First-principles data

| Compound | Space group | System | Method | Remark | Result |
|---|---|---|---|---|---|
| CrIn2LiBr6 | P21/c, no. 14 | - | r2SCAN+U+rVV10 | - | μ_Cr 2.89 Bohr magnetons |
| MnCa2SbO6 | P21/m, no. 11 | - | r2SCAN+U | - | average second-order on-site IFC of Ca atoms 129 N/m; average second-order on-site IFC of Mn atoms 266 N/m; average second-order on-site IFC of Sb atoms 607 N/m; average second-order on-site IFC of O atoms 195 N/m |
| FeMo3Ta4 | Pmmm, no. 47 | - | r2SCAN | metallic, and in good metals electrons carry most of the heat | K/μ 2.35; longitudinal acoustic velocity 5.08 km s⁻¹; transverse sound velocity 2.65 km s⁻¹; vm 2.96 km s⁻¹; Debye temp. 349 K; lower limit of lattice thermal conductivity 0.90 W/mK |
| Re2P | Pnma, no. 62 | - | r2SCAN | - | formation energy -0.31 eV atom⁻¹ |
| In3Fe2Zr3 | P-62m, no. 189 | - | r2SCAN | - | intensity reflection coefficient at 450 nm 50 %; intensity reflection coefficient at 550 nm 50 %; intensity reflection coefficient at 633 nm 53 %; intensity reflection coefficient at 650 nm 53 % |
| SnPt2Pd6 | C2/m, no. 12 | - | r2SCAN | - | unscreened Drude plasma frequency ħω_p 4.90 eV; smallest principal value of unscreened ħω_p 4.25 eV; localised surface plasmon Q factor (−ε1/ε2) for 633 nm light 0.65; absorptance averaged over the solar spectrum in the opaque limit 30 %; visible transmittance T_vis at a film thickness of 10 nm 23 %; spectral width of the indefinite-permittivity range 0.00 eV |
| (11-20) ordered Mg0.5Zn0.5O surface | R-3m, no. 166 | outermost layer MgZnO2, subsurface MgZnO2, from the bulk band edges | HSE06 | - | surface ionization potential 6.25 eV |
| In4Y2Ba6O15 | P2/c, no. 13 | - | r2SCAN | - | theoretical band gap Eg 2.49 eV |